In<sub>4</sub>Ga<sub>2</sub>P<sub>5</sub>As in P3m1, No. 156 by GGA-PBEsol -> unit cell volume 288.2 Å³, number of formula units Z 1
CsKLiAlH<sub>6</sub> in F-43m, No. 216 by HSE -> volume of the unit cell 541.5 Å³, number of formula units Z 4
PbTaTe<sub>3</sub> in P6<sub>3</sub>/mmc, No. 194 by GGA-PBEsol -> unit cell volume (10 atoms) 289.0 Å³, volume per atom 28.90 Å³
Pt<sub>4</sub>S<sub>6</sub>TeSe in Cm, No. 8 by rev-vdW-DF2 -> cell volume 465.1 Å³, number of atoms in the cell 24
Y<sub>4</sub>N<sub>3</sub> in I-43m, No. 217 by GGA-PBEsol -> volume of the conventional unit cell (Z = 8) 939.1 Å³
LaCo2B2 in I4/mmm by r²SCAN -> unit cell volume (10 atoms) 131.7 Å³, volume per atom 13.17 Å³
LiHfPtGa in F-43m by r²SCAN -> unit cell volume (Z = 4) 245.8 Å³, volume per atom 15.36 Å³
Sr<sub>2</sub>PbSnTe<sub>4</sub> in R-3m, No. 166 by r²SCAN -> conventional cell volume (hexagonal axes) 864.2 Å³, number of formula units Z 3